Computed values

Ta3V3CN2 in P3m1, No. 156 | PET-OMAD-S (machine-learned potential) | volume of the conventional unit cell 106.8 Å³ | number of formula units Z 1
Pb2HfZrO6 in P4/mmm, No. 123 | DFT-LDA | volume of the conventional unit cell 137.4 Å³ | number of atoms in the cell 10
Na2Ba5Sr10Si32 in P1, No. 1 | r²SCAN | volume of the conventional unit cell (49 atoms) 1311 Å³
Tm5Mn2In4 in Pbam, No. 55 | GGA-PBE | volume of the conventional unit cell 520.1 Å³ | number of atoms in the cell 22
RbKMnF4 in I4mm, No. 107 | PBEsol+U | volume of the conventional unit cell (14 atoms) 238.3 Å³ | volume per atom 17.02 Å³
Hf2IrAl3 in R-3m, No. 166 | r²SCAN | volume of the conventional unit cell (hexagonal axes, 18 atoms) 298.8 Å³
TlBaBO3 in P-3m1, No. 164 | r²SCAN | volume of the conventional unit cell (12 atoms) 203.9 Å³
Ti2AgAl3 in P2/m, No. 10 | HSE | volume of the conventional unit cell (Z = 1) 96.41 Å³
cubic potassium fluorogermanate | PBE0 | volume of the conventional unit cell (36 atoms) 579.2 Å³
cubic magnesium silicide | B3LYP | volume of the conventional unit cell 257.6 Å³ | number of formula units Z 4
Cd2Sc3InO8 in R-3m | DFT-LDA | volume of the conventional unit cell (hexagonal axes, Z = 3) 538.1 Å³
Ba2NiAl3O8 in P21, No. 4 | PBE+U | volume of the conventional unit cell (28 atoms) 433.7 Å³
anatase (titania) | GFN1-xTB (tight binding) | volume of the conventional unit cell (Z = 4) 122.1 Å³ | volume per atom 10.17 Å³
CoPt2 in Immm, No. 71 | r2SCAN+rVV10 | volume of the conventional unit cell 83.54 Å³ | number of atoms in the cell 6 | volume per atom 13.92 Å³
VPd3Cu2 in P4/mmm | r²SCAN | volume of the conventional unit cell 80.82 Å³ | number of formula units Z 1
ErScO2 in R-3m, No. 166 | GGA-PBEsol | volume of the conventional unit cell (hexagonal axes, 12 atoms) 194.6 Å³
CsCuFe2S4 in C2, No. 5 | r²SCAN | volume of the conventional unit cell (Z = 2) 420.2 Å³
Ca3As2O8 in R-3m | MACE-MPA-0+D3(BJ) (machine-learned potential) | volume of the conventional unit cell (hexagonal axes) 499.2 Å³ | number of atoms in the cell 39
strontium monosilicide in R-3m, No. 166 | MACE-MPA-0 (machine-learned potential) | volume of the conventional unit cell (hexagonal axes) 369.1 Å³ | number of atoms in the cell 12 | volume per atom 30.76 Å³
CsAgCl2 in Cmcm | r²SCAN | volume of the conventional unit cell (16 atoms) 481.0 Å³ | volume per atom 30.06 Å³
Hf9Co2As4 in P4/mbm, No. 127 | GGA-PBE | volume of the conventional unit cell 549.6 Å³ | number of atoms in the cell 30
CdCl2-type magnesium dichloride | DFT-LDA | volume of the conventional unit cell (hexagonal axes) 188.3 Å³ | number of atoms in the cell 9
Sc6Pd2S in P21/c | r²SCAN | volume of the conventional unit cell 380.7 Å³ | number of atoms in the cell 18 | volume per atom 21.15 Å³
Cu2NiSn in P4/mmm | r2SCAN+rVV10 | volume of the conventional unit cell 53.08 Å³ | number of atoms in the cell 4 | volume per atom 13.27 Å³